crystal & space group & functional & result \\
\hline
IrRu$_{3}$Se$_{8}$ (iridium ruthenium selenide) & R$\bar{3}$ & LDA & unit cell volume (hexagonal axes, 36 atoms) 630.4 Å³ \\
YNiGa3Ge & I4mm & r2SCAN & unit cell volume (24 atoms) 415.9 Å³ \\
In2N & P-3m1 & r2SCAN & unit cell volume 115.6 Å³; number of atoms in the cell 6 \\
Al2 Ga3 N1 P4 & R3m & PET-OMat-S (machine-learned potential) & unit cell volume (hexagonal axes) 568.6 Å³; number of atoms in the cell 30 \\
HfCoNiZn intermetallic & F$\bar{4}$3m & PBEsol & unit cell volume 211.3 Å³; number of atoms in the cell 16 \\
AlNbO$_{4}$ (aluminum niobium oxide) & Pbcn & MACE-MPA-0 (machine-learned potential) & unit cell volume (Z = 4) 251.1 Å³ \\
K$_{2}$SnSe$_{3}$ (potassium tin selenide) & P$\bar{1}$ & r2SCAN & unit cell volume (Z = 2) 406.0 Å³ \\
Au$_{3}$In intermetallic & Pm$\bar{3}$m & HSE06 & unit cell volume (4 atoms) 73.72 Å³ \\
Pt2CuAl4 & P4/mmm & r2SCAN & unit cell volume 106.1 Å³; number of formula units Z 1 \\
Be2 Pb3 S3 Se2 & R$\bar{3}$m & HISS & unit cell volume (hexagonal axes, 30 atoms) 634.1 Å³ \\
Ag2 Cs1 Sb1 Te4 & I$\bar{4}$2m & PBEsol & unit cell volume 576.2 Å³; number of formula units Z 2; volume per atom 36.01 Å³ \\
Cd2 O1 Se1 & I$\bar{4}$2d & r2SCAN & unit cell volume (Z = 4) 345.0 Å³ \\
ReSSe & P-6m2 & optB88-vdW & unit cell volume 117.3 Å³; number of atoms in the cell 6 \\
orthorhombic GeS & - & LDA & unit cell volume 153.5 Å³; number of formula units Z 4 \\
LaMg$_{6}$Ag$_{6}$ intermetallic & Immm & r2SCAN & unit cell volume 531.4 Å³; number of formula units Z 2 \\
Cr$_{23}$C$_{6}$ (chromium carbide) & Fm$\bar{3}$m & revPBE+D3 & unit cell volume 1132 Å³; number of formula units Z 4; volume per atom 9.760 Å³ \\
Ga4AlP2As3 & I-4m2 & PET-OMat-S (machine-learned potential) & unit cell volume 450.7 Å³; number of atoms in the cell 20 \\
AgPaSe3 & R-3 & r2SCAN+D4 & unit cell volume (hexagonal axes, Z = 6) 810.6 Å³; volume per atom 27.02 Å³ \\
ScAuGe (scandium gold germanide) & P6$_{3}$mc & PBEsol & unit cell volume 109.5 Å³; number of formula units Z 2; volume per atom 18.25 Å³ \\
MgBeZn$_{2}$S$_{4}$ (magnesium beryllium zinc sulfide) & R3m & r2SCAN & unit cell volume (hexagonal axes) 456.5 Å³; number of atoms in the cell 24 \\
CuGePS & Pca21 & r2SCAN & unit cell volume (Z = 4) 299.7 Å³; volume per atom 18.73 Å³ \\
Ga$_{2}$AlN$_{3}$ (gallium aluminum nitride) & Cm & PBE & unit cell volume 273.1 Å³; number of atoms in the cell 24 \\
Li$_{5}$Sc$_{3}$ intermetallic & Cmmm & LDA & unit cell volume (Z = 2) 309.4 Å³; volume per atom 19.34 Å³ \\
SrZn2Ga5 & Immm & r2SCAN & unit cell volume (Z = 2) 310.2 Å³ \\